DFT results

FePt3 (P4/mmm) | DFT (r2SCAN) | unit cell volume (Z = 1): 58.60 Å³
LiCu2AgZrSe4 (P-42m) | DFT (PBEsol) | volume of the unit cell (Z = 1): 200.0 Å³